Crystal	Symmetry	Case	Method	Remark	Result
Zn8TeSe7	F-43m	Er on Zn's site, site 16e at 0.62 0.62 0.62	r2SCAN with HSE06 band edges	further charges may be stable; 4f levels left out	transition level ε(+/0) measured from the VBM 2.10 eV; transition level ε(+/0) measured down from the CBM 0.02 eV
sapphire (aluminum(III) oxide)	-	C–Ge complex (C_Al–Ge_Al)	PBE0	-	transition level ε(2+/+) measured from the VBM 4.80 eV; transition level ε(+/0) measured from the VBM 5.14 eV
mercury(II) telluride	P3_221	Sb replacing Te	r2SCAN+rVV10 with HSE06 band edges	-	transition level ε(+/−) measured from the VBM 0.16 eV; transition level ε(+/−) measured down from the CBM 0.79 eV
yttrium cyanamide	R-3c	Mn replacing Y	HSE06	-	transition level ε(+/0) measured from the VBM 0.82 eV; transition level ε(+/0) measured down from the CBM 4.40 eV; transition level ε(0/−) measured from the VBM 1.60 eV; transition level ε(0/−) measured down from the CBM 3.63 eV
CuS7SiY3	P6_3	Cr replacing Cu	HSE06	further charges may be stable	transition level ε(2+/+) measured from the VBM 1.24 eV; transition level ε(2+/+) measured down from the CBM 1.51 eV; transition level ε(+/0) measured from the VBM 1.81 eV; transition level ε(+/0) measured down from the CBM 0.94 eV
AgAl3As2Se2	P-4m2	Si on Al's site, site 1d at 0 0 0.5	DD-RSH-CAM	further charges may be stable	transition level ε(+/−) measured from the VBM 2.23 eV; transition level ε(+/−) measured down from the CBM 0.21 eV
Cu2HgSe2SnTe2	C2	F replacing Se	r2SCAN+rVV10 with HSE06 band edges	-	transition level ε(+/−) measured from the VBM 0.16 eV; transition level ε(+/−) measured down from the CBM 0.21 eV
antimony orthophosphate	P2_1/m	O self-interstitial	HSE06	-	transition level ε(2+/0) measured from the VBM 0.79 eV; transition level ε(2+/0) measured down from the CBM 4.67 eV
Y2O2Te	I4/mmm	Y vacancy	r2SCAN with HSE06 band edges	further charges may be stable	transition level ε(2−/3−) measured from the VBM 0.60 eV; transition level ε(2−/3−) measured down from the CBM 1.05 eV
normal spinel dimagnesium titanate	-	Ti self-interstitial	HSE06	-	transition level ε(4+/3+) measured from the VBM 2.87 eV; transition level ε(4+/3+) measured down from the CBM 3.43 eV; transition level ε(3+/2+) measured from the VBM 2.93 eV; transition level ε(3+/2+) measured down from the CBM 3.37 eV; transition level ε(2+/+) measured from the VBM 4.57 eV; transition level ε(2+/+) measured down from the CBM 1.73 eV
CaGa2Se4	I422	interstitial Ga	HSE06	further charges may be stable	transition level ε(3+/+) measured from the VBM 0.24 eV; transition level ε(3+/+) measured down from the CBM 2.39 eV; transition level ε(+/0) measured from the VBM 2.60 eV; transition level ε(+/0) measured down from the CBM 0.02 eV
beta-gallium sesquioxide	-	N interstitial defect	r2SCAN with HSE06 band edges	further charges may be stable	transition level ε(3+/2+) measured from the VBM 1.49 eV; transition level ε(3+/2+) measured down from the CBM 2.69 eV; transition level ε(2+/+) measured from the VBM 1.61 eV; transition level ε(2+/+) measured down from the CBM 2.57 eV; transition level ε(+/0) measured from the VBM 2.13 eV; transition level ε(+/0) measured down from the CBM 2.05 eV
CFSr	C2/m	H interstitial defect	DD-RSH-CAM	-	transition level ε(+/−) measured from the VBM 4.67 eV; transition level ε(+/−) measured down from the CBM 2.40 eV
corundum-type In2O3	R-3c	Zn on In's site	HSE06	-	transition level ε(+/0) measured from the VBM 0.44 eV; transition level ε(+/0) measured down from the CBM 2.30 eV; transition level ε(0/−) measured from the VBM 0.66 eV; transition level ε(0/−) measured down from the CBM 2.08 eV
Ga5P3Se3	Pmm2	Mn replacing Ga, site 2g at 0 0.34 0.01	r2SCAN with HSE06 band edges	-	transition level ε(0/−) measured from the VBM 0.52 eV; transition level ε(0/−) measured down from the CBM 1.08 eV
orthorhombic zinc silicon nitride	-	Al replacing Zn	HSE06	-	transition level ε(+/0) measured from the VBM 4.78 eV; transition level ε(+/0) measured down from the CBM 0.05 eV
Al2CaO6Si	Cc	Al vacancy, site 4a at 0.01 0.41 0.52	HSE06	-	transition level ε(2−/3−) measured from the VBM 2.72 eV; transition level ε(2−/3−) measured down from the CBM 3.93 eV
F6GaK2Li	Fm-3m	Ga vacancy	r2SCAN with HSE06 band edges	-	transition level ε(2−/3−) measured from the VBM 5.17 eV; transition level ε(2−/3−) measured down from the CBM 3.86 eV
rutile titanium(IV) oxide	P4_2/mnm	Al interstitial defect	HSE06	-	transition level ε(3+/2+) measured from the VBM 3.14 eV; transition level ε(3+/2+) measured down from the CBM 0.26 eV
Ca2LaNbO6	R3	Zr replacing La	r2SCAN with HSE06 band edges	further charges may be stable	transition level ε(+/0) measured from the VBM 4.32 eV
calcium closo-dodecaborate	C2/c	H vacancy, site 8f at 0.23 0.46 0.4	r2SCAN with HSE06 band edges	further charges may be stable	transition level ε(+/0) measured from the VBM 2.61 eV; transition level ε(+/0) measured down from the CBM 3.77 eV; transition level ε(0/−) measured from the VBM 5.01 eV; transition level ε(0/−) measured down from the CBM 1.37 eV
alpha-As2BaZn2	Pnma	Zn on the As site, site 4c at 0.48 0.25 0.66	r2SCAN with HSE06 band edges	further charges may be stable	transition level ε(0/−) measured from the VBM 0.23 eV; transition level ε(0/−) measured down from the CBM 0.55 eV
AuCuGa2O4	P-6m2	Ga on the Cu site	HSE06	further charges may be stable	transition level ε(+/0) measured from the VBM 0.67 eV; transition level ε(+/0) measured down from the CBM 0.82 eV
Bi12GeO20	I23	Bi vacancy	r2SCAN with HSE06 band edges	further charges may be stable	transition level ε(2+/+) measured from the VBM 0.63 eV; transition level ε(2+/+) measured down from the CBM 2.99 eV; transition level ε(+/3−) measured from the VBM 1.20 eV; transition level ε(+/3−) measured down from the CBM 2.43 eV
Ba2HfS2Se2	I4/mmm	N replacing S	HSE06	-	transition level ε(0/−) measured from the VBM 0.41 eV; transition level ε(0/−) measured down from the CBM 1.00 eV
SiAsTe3	R-3	Sb on Te's site	r2SCAN+rVV10 with HSE06 band edges	-	transition level ε(0/−) measured from the VBM 0.01 eV; transition level ε(0/−) measured down from the CBM 1.02 eV
Ba3O4Sr	Cmmm	O self-interstitial	HSE06	further charges may be stable	transition level ε(0/2−) measured from the VBM 2.13 eV; transition level ε(0/2−) measured down from the CBM 1.26 eV
Ag2CdSe3SiTe	Cm	Si vacancy	r2SCAN+rVV10 with HSE06 band edges	-	transition level ε(2+/0) measured from the VBM 0.27 eV; transition level ε(2+/0) measured down from the CBM 0.94 eV
gamma-tricalcium orthophosphate	-	O self-interstitial	r2SCAN with HSE06 band edges	further charges may be stable	transition level ε(+/0) measured from the VBM 1.35 eV; transition level ε(+/0) measured down from the CBM 6.13 eV; transition level ε(0/2−) measured from the VBM 3.11 eV; transition level ε(0/2−) measured down from the CBM 4.37 eV
Hf3ZrO8	I-42m	O vacancy, site 8i at 0.25 0.25 0.35	HSE06	further charges may be stable	transition level ε(2+/0) measured from the VBM 4.65 eV; transition level ε(2+/0) measured down from the CBM 1.53 eV
wurtzite GaN	P63mc	Be on Ga's site next to a vacancy of Ga	HSE06	Be_Ga–v_Ga(-4) may not be converged; Be_Ga–v_Ga can rearrange into a lower defect	transition level ε(3−/4−) measured from the VBM 3.13 eV; transition level ε(3−/4−) measured down from the CBM 0.07 eV
Ag3NbS4	P-43m	S vacancy	r2SCAN+rVV10 with HSE06 band edges	further charges may be stable	transition level ε(0/−) measured from the VBM 2.31 eV; transition level ε(0/−) measured down from the CBM 0.25 eV